DFT (r2SCAN) run on monoclinic Ba6YCu3O11 in No. 8 finished: maximum integrated spin magnetization within an atomic sphere = 0.50 Bohr magnetons
r2SCAN+U+rVV10 run on ilesite (MnSO4·4H2O) finished: maximum integrated spin magnetization within an atomic sphere = 4.28 Bohr magnetons, energy by which the best altermagnetic configuration is favored over the best non-altermagnetic one = -0.1 meV per magnetic atom